{"formula": "AgHg2GaTe4", "sg": "I-42m", "case": "-2.4% biaxial strain in the (001) plane", "xc": "DFT (r2SCAN)", "strain energy [meV per atom]": 5.236, "mean biaxial stress (tension positive) [GPa]": -1.089}
{"formula": "Y3NiZn2Al3", "sg": "P-62m", "case": "ε_[0001] = +2%, uniaxial", "xc": "vdW-DF2", "remark": "doubtful", "strain energy [meV per atom]": 0.842}
{"formula": "macedonite (lead titanate)", "case": "biaxially strained by +1.5% in the (110) plane", "xc": "SCAN+rVV10", "strain energy [meV per atom]": 3.167, "mean biaxial stress (tension positive) [GPa]": 3.042}
{"formula": "InTaO4", "sg": "Cmmm", "case": "+2% uniaxial strain along [100]", "xc": "DFT-PBEsol", "strain energy [meV per atom]": 6.105, "σ (uniaxial, tension positive) [GPa]": 8.173}
{"formula": "ordered In0.625Ga0.375Te", "sg": "Pm", "case": "biaxially strained by +1% in the (001) plane", "xc": "DFT (LDA)", "remark": "doubtful", "strain energy [meV per atom]": 1.599}
{"formula": "ordered In0.75Al0.25P0.75Sb0.25", "sg": "Pmm2", "case": "biaxially strained by +1% in the (100) plane", "xc": "DFT (r2SCAN)", "strain energy [meV per atom]": 2.133, "mean biaxial stress (tension positive) [GPa]": 1.278}
{"formula": "Sr2PtNiO6", "sg": "R-3", "case": "-1.5% biaxial strain in the (11-20) plane, other dimensions held", "xc": "SevenNet-l3i5 (machine-learned potential)", "strain energy [meV per atom]": 5.005, "mean biaxial stress (tension positive) [GPa]": -4.270}
{"formula": "GaBP2", "sg": "R3m", "case": "+3% (0001) biaxial strain, out-of-plane dimension fixed", "xc": "DFT (LDA)", "strain energy [meV per atom]": 21.90, "mean biaxial stress (tension positive) [GPa]": 7.122}
{"formula": "In2Al4PSb5", "sg": "Cm", "case": "-1.2% biaxial strain in the (001) plane", "xc": "DFT (r2SCAN)", "strain energy [meV per atom]": 3.288, "mean biaxial stress (tension positive) [GPa]": -1.497}
{"formula": "Zr3GeO8", "sg": "I-42m", "case": "+1.6% strain along the [001] axis, no transverse cell relaxation", "xc": "PET-OMAD-S (machine-learned potential)", "strain energy [meV per atom]": 2.677, "σ (uniaxial, tension positive) [GPa]": 4.808}
{"formula": "ordered In2Sb0.5P0.5Bi", "sg": "I-4", "case": "biaxially strained by +3% in the (001) plane", "xc": "BLYP", "strain energy [meV per atom]": 9.217, "mean biaxial stress (tension positive) [GPa]": 1.223}
{"formula": "NaAgZnSnS4", "sg": "I-4", "case": "biaxially strained by +3% in the (100) plane", "xc": "DFT (r2SCAN)", "strain energy [meV per atom]": 5.478, "mean biaxial stress (tension positive) [GPa]": 1.168}
{"formula": "Sb2S3 (antimony trisulfide)", "sg": "P2_1/c", "case": "biaxially strained by +1.6% in the (010) plane", "xc": "rVV10", "strain energy [meV per atom]": 2.695, "mean biaxial stress (tension positive) [GPa]": 0.994}
{"formula": "NaLuS2 (sodium lutetium sulfide)", "sg": "R-3m", "case": "biaxially strained by -3% in the (0001) plane", "xc": "DFT (r2SCAN)", "strain energy [meV per atom]": 17.48, "mean biaxial stress (tension positive) [GPa]": -4.495}
{"formula": "TeO3", "sg": "R-3c", "case": "-0.8% uniaxial strain along [0001]", "xc": "r2SCAN+D3(BJ)", "strain energy [meV per atom]": 0.532, "σ (uniaxial, tension positive) [GPa]": -1.773}
{"formula": "In3AlNAs3", "sg": "P3m1", "case": "+2.4% (0001) biaxial strain, out-of-plane dimension fixed", "xc": "DFT-PBEsol", "strain energy [meV per atom]": 12.34, "mean biaxial stress (tension positive) [GPa]": 3.342}
{"formula": "TiRh3", "sg": "Pm-3m", "case": "+3.6% [110]/[001] shear strain", "xc": "PET-MAD-S 1.6 (machine-learned potential)", "strain energy [meV per atom]": 9.383, "tangential stress [GPa]": 5.856}
{"formula": "C5Cl3MnO5Sn", "sg": "P2_1/c", "case": "+2% (001) biaxial strain, out-of-plane dimension fixed", "xc": "rVV10", "strain energy [meV per atom]": 1.102, "mean biaxial stress (tension positive) [GPa]": 0.420}
{"formula": "ordered Si0.5Ge0.125Sn0.375", "sg": "Pmm2", "case": "biaxially strained by +0.8% in the (010) plane", "xc": "MACE-MPA-0 (machine-learned potential)", "strain energy [meV per atom]": 0.984, "mean biaxial stress (tension positive) [GPa]": 0.757}
{"formula": "Fe5Pt4Ni", "sg": "Pmmm", "case": "biaxially strained by +1.2% in the (001) plane", "xc": "EAM (force field)", "strain energy [meV per atom]": 3.018, "mean biaxial stress (tension positive) [GPa]": 3.217}
{"formula": "RaAs2O6", "sg": "P-31m", "case": "+2.4% strain along the [1-100] axis, no transverse cell relaxation", "xc": "PET-MAD-S 1.6 (machine-learned potential)", "strain energy [meV per atom]": 5.491, "σ (uniaxial, tension positive) [GPa]": 5.154}
{"formula": "GeSi2", "sg": "Imma", "case": "ε_[010] = +1%, uniaxial", "xc": "DFT-PBEsol", "strain energy [meV per atom]": 0.923, "σ (uniaxial, tension positive) [GPa]": 1.459}
{"formula": "InSe (indium monoselenide)", "case": "two-dimensional crystal, uniaxial Δa/a_0 = +1.6% at fixed transverse dimensions, with a the shortest lattice vector", "xc": "PBEsol+D3(BJ)", "strain energy [meV per atom]": 1.104, "uniaxial stress (tension positive) [N/m]": 0.885}
{"formula": "Zr5SSe9", "sg": "P3m1", "case": "-1% biaxial strain in the (0001) plane", "xc": "rVV10", "strain energy [meV per atom]": 2.091, "mean biaxial stress (tension positive) [GPa]": -1.323}
{"formula": "AgF2H", "sg": "P6_3/mmc", "case": "+3% [1-100]/[0001] shear strain", "xc": "DFT-PBEsol", "strain energy [meV per atom]": 0.141, "tangential stress [GPa]": 0.111}
{"formula": "CaAl2O4 (monocalcium aluminate)", "sg": "P2_1/m", "case": "biaxially strained by -1.6% in the (001) plane", "xc": "DFT (r2SCAN)", "strain energy [meV per atom]": 7.086, "mean biaxial stress (tension positive) [GPa]": -7.039}
{"formula": "antiperovskite Sr3SnO", "sg": "Pm-3m", "case": "+3% [110]/[001] shear strain", "xc": "DFT-PBEsol", "strain energy [meV per atom]": 3.053, "tangential stress [GPa]": 1.237}
{"formula": "TiIrCuAl5", "sg": "P3m1", "case": "biaxially strained by +3% in the (0001) plane", "xc": "PET-OMAD-S (machine-learned potential)", "strain energy [meV per atom]": 20.51, "mean biaxial stress (tension positive) [GPa]": 6.958}
{"formula": "TeSe2", "sg": "C2/m", "case": "biaxially strained by -3% in the (100) plane", "xc": "DFT (LDA)", "strain energy [meV per atom]": 12.87, "mean biaxial stress (tension positive) [GPa]": -2.312}
{"formula": "ordered Sc0.5Al0.5N", "sg": "R-3m", "case": "+6.75% [1-100]/[11-20] shear strain", "xc": "DFT (r2SCAN)", "strain energy [meV per atom]": 24.92, "tangential stress [GPa]": 12.03}
{"formula": "Hg2GeSiAs4", "sg": "I-4", "case": "+1% uniaxial strain along [001]", "xc": "DFT (r2SCAN)", "strain energy [meV per atom]": 0.395, "σ (uniaxial, tension positive) [GPa]": 0.518}
{"formula": "wurtzite GaP", "sg": "P63mc", "case": "-0.75% biaxial strain in the (10-10) plane", "xc": "optB88-vdW", "strain energy [meV per atom]": 1.396, "mean biaxial stress (tension positive) [GPa]": -1.335}